DFT results

rhombohedral Li2Zr2IrPtAlSn [R3m], (11-20)-oriented surface / r²SCAN / vacuum work function: 3.25 eV
monoclinic Pd8Cu3 [C2/m], (001)-oriented surface, 9.4 Å film / HSE06 / vacuum work function: 4.65 eV
Sc2MnRh3 [P-3m1], (10-10) surface, 11.5 Å film / PBEsol / vacuum work function: 3.62 eV
orthorhombic CuInTiS4 [Imma], (001)-oriented surface, terminated by half a plane of Cu, with 2 S beneath / r²SCAN / vacuum work function: 5.51 eV
La3Pd2ZnIn3 [P-62m], (0001) surface, ending in La3Zn over Pd2In3 / r²SCAN / vacuum work function: 3.01 eV
MgCu2-type SrAl2 [Fd-3m], (100)-oriented surface / r²SCAN / vacuum work function: 2.87 eV
orthorhombic NiAuSn2 [Pmmn], (010)-oriented surface, 9.0 Å film / HSE03 / vacuum work function: 4.55 eV
La5AgZn4, (110) film, about 8 Å thick / r²SCAN / vacuum work function: 3.12 eV
orthorhombic SrRh2O4 [Pmmn], (001)-oriented surface, terminated by half a plane of Rh, with Sr beneath / r²SCAN / vacuum work function: 4.07 eV
Mo2Zn, (10-10) thin film, about 12 Å thick ({211} on the underlying cubic axes), with W for the outermost Mo / HSE06 / vacuum work function: 3.99 eV
ScMg2Zn [F-43m], (110) surface / r²SCAN / vacuum work function: 3.90 eV
tetragonal Hf3Si2 [P4/mbm], (100)-oriented surface, Si-terminated, with Hf beneath / r²SCAN / vacuum work function: 4.11 eV
Bi3Te4 [R-3m], (01-12) surface, ending in Te over Te and Bi / r2SCAN+rVV10 / vacuum work function: 4.36 eV
monoclinic AgZn4 [C2/m], (100)-oriented surface, 11.8 Å film / r²SCAN / vacuum work function: 4.26 eV
A15 Nb3Ir, (110)-oriented surface, Nb-terminated, with Nb and Ir beneath / r²SCAN / vacuum work function: 3.98 eV
α-IrSn4, (10-10)-oriented surface, terminated by 2 Sn, with Sn beneath / r²SCAN / vacuum work function: 4.16 eV
trigonal PtB (platinum monoboride) [P-3m1], (11-20)-oriented surface, 6.1 Å film / r²SCAN / vacuum work function: 4.95 eV
tetragonal Nb6MoRu [I4/mmm], (314)-oriented surface / r2SCAN+rVV10 / vacuum work function: 3.85 eV
V8N [P42/mnm], (210) surface, ending in V over 2 V (out of 3 V) and 2 V / r²SCAN / vacuum work function: 3.97 eV
L12 TiZn3 [Pm-3m], (110) surface / r²SCAN / vacuum work function: 4.10 eV
Zr2MoSi2 [P4/mbm], (221) surface / r²SCAN / vacuum work function: 4.05 eV
Fe2Co2Ge [R-3m], (01-15) surface / r²SCAN / vacuum work function: 4.72 eV
Ba7TeSe5 [Cmcm], (130) surface, ending in BaTe (out of BaTeSe2) over 2 Ba, 2 Se (out of BaTeSe2) and 2 Ba / r2SCAN+rVV10 / vacuum work function: 1.98 eV
cubic TaV4W [F-43m], (311)-oriented surface, V-terminated, with W beneath / r²SCAN / vacuum work function: 4.08 eV
tetragonal Ta5Mn [P4/mmm], (001)-oriented surface, Ta-terminated, with Ta and Ta beneath / r²SCAN / vacuum work function: 4.18 eV
tetragonal EuPtAs [I41md], (001)-oriented surface, As-terminated, with Eu beneath / r²SCAN / vacuum work function: 4.92 eV
L21 Ru2FeSn, (111)-oriented surface, terminated by half a plane of Ru, with Sn beneath / r²SCAN / vacuum work function: 4.39 eV
monoclinic Ba19In9N9 [C2/m], (001)-oriented surface, terminated by 2 Ba, with BaIn beneath / r2SCAN+rVV10 / vacuum work function: 2.29 eV
tetragonal HfTa3WC5 [I4mm], (110)-oriented surface, 4.5 Å film / PBEsol / vacuum work function: 3.50 eV
rhombohedral Co5Te6 [R-3], (10-11)-oriented surface, 10.8 Å film / r²SCAN / vacuum work function: 4.64 eV
hexagonal CsMo3Te3 [P63/m], (12-30)-oriented surface / r2SCAN+rVV10 / vacuum work function: 3.45 eV
tetragonal V5Mo4Rh [P4/mmm], (110)-oriented surface, 8.6 Å film / PBEsol / vacuum work function: 4.72 eV